With r²SCAN with HSE06 band edges, we obtain for a platinum monovacancy in PtP₂O₆ (space group Pmna) (remark: further charges may be stable) a zero-phonon line for electron capture in charge state -1 of 2.47 eV, a structural relaxation energy after a defect of charge -1 captures an electron of 0.70 eV, an average phonon energy ⟨ħω⟩ for electron trapping at a defect of charge -1 of 117 meV, a lower limit on the Huang–Rhys factor for electron capture by a center of charge -1 of 6.0, a classical activation energy for non-radiative electron capture by a centre of charge -1 of 1.13 eV and an emission maximum assuming radiative electron capture by a center of charge -1 of 1.78 eV.
Calculations on Ca₂Pt₃Ga₅ (space group Ibam) with r2SCAN meta-GGA yield a Re ε_r at 633 nm wavelength of -4.8 and an Im(ε) at 633 nm of 16.
Calculations on an interstitial copper atom in silver metaphosphate (space group P2₁/c) (growth conditions giving the lowest defect formation energy) with r²SCAN with HSE06 band edges (remark: further charges may be stable) yield a formation energy at the VBM for charge state +1 of -0.28 eV and a formation energy at the VBM for charge state -1 of 6.50 eV.
With r2SCAN meta-GGA, we obtain for Mg₂NiPd₉ (space group P4/mmm) a volume magnetization μ_0M of 0.15 T.